The (100) surface of Hf2Ta3VC6 (space group C2/m) (14.1 Å film) was studied in r²SCAN, where its workfunction equals 3.46 eV.

Within r²SCAN, monoclinic Au9Sn(010) surface (space group C2/m, No. 12) (8.3 Å film) is found to have a workfunction of 4.92 eV.

Within BEEF-vdW, tetragonal Y2IrIn(110) surface (space group P4/mmm, No. 123) (9.7 Å film) is found to have a workfunction of 3.59 eV.

monoclinic Pt5Ge(13-1) surface (space group C2/m, No. 12) was studied in r²SCAN, where its workfunction equals 5.50 eV.

Within r²SCAN, monoclinic ZnInGa(001) surface (space group C2/m, No. 12) (6.0 Å film) is found to have a workfunction of 4.29 eV.

triclinic BaAs8(101) surface (space group P-1, No. 2) was studied in r²SCAN, where its workfunction equals 3.51 eV.

Within PBEsol, tetragonal ScTi4Mn2(110) surface (space group I4/mmm, No. 139) is found to have a workfunction of 4.20 eV.

orthorhombic La2Al3Ge4(010) surface (space group Cmce, No. 64) (top layer half a plane of Al, then Ge) was studied in r²SCAN, where its workfunction equals 4.37 eV.

Within r²SCAN, rhombohedral Mo6Fe7(10-11) surface (space group R-3m, No. 166) (top layer Mo, then Fe) is found to have a workfunction of 4.18 eV.

Within r²SCAN, the (001) surface of HfZr4N (space group C2/c) is found to have a workfunction of 3.17 eV.

The (0001) surface of α-Ta2C (space group P-3m1) was studied in r²SCAN, where its workfunction equals 4.95 eV.

tetragonal Fe3Ni(111) surface (space group P4/mmm, No. 123) was studied in r²SCAN, where its workfunction equals 4.80 eV.

The (211) surface of Y4Hf5N10 (space group P2/m) was studied in LDA, where its workfunction equals 2.61 eV.

Within r²SCAN, rhombohedral Pd3S2(10-14) surface (space group R32, No. 155) is found to have a workfunction of 5.37 eV.

Within r²SCAN, orthorhombic Nb2Co3Cu(010) surface (space group Ama2, No. 40) (8.2 Å film) is found to have a workfunction of 4.15 eV.

tetragonal HfZr4C4(001) surface (space group I4/m, No. 87) (9.3 Å film) was studied in r2SCAN+SOC, where its workfunction equals 3.56 eV.